| Compound | Space group | Theory | Magnetic moment per atom [Bohr magnetons per atom] |
|---|---|---|---|
| La3Co4Sn4 | I-43m | DFT (r2SCAN) | 0.00 |